formula; space group; functional; harmonic heat capacity at 298 K by r2SCAN [J/(mol K)]
Sc5Ta2B12; Immm; r²SCAN, harmonic, at constant volume; 312
trigonal CaMgMo2N4; P-3m1; r²SCAN, harmonic, at constant volume; 138.4